First-principles data

rhombohedral Mg<sub>3</sub>Zn<sub>4</sub>S<sub>2</sub>Se<sub>5</sub> (space group R3m) by PET-OMAD-S (machine-learned potential) → unit cell volume (hexagonal axes) 962.7 Å³, number of formula units Z 3